First-principles data

lanthanum chromium palladium arsenide La2CrPd3As4 [P-4m2] / r²SCAN / E_hull: 56 meV/atom / atomization energy per atom: 4.46 eV/atom / DOS(EF): 0.35 per eV per atom / unrenormalized Sommerfeld coefficient γ0: 8.1 mJ/(mol K²) / mass per unit volume: 7.93 g/cm3
magnesium cobalt bismuth oxide MgCo2BiO6 [R3], at 4 gigapascals / PBEsol+DMFT / γel: 13.24 mJ/(mol K²)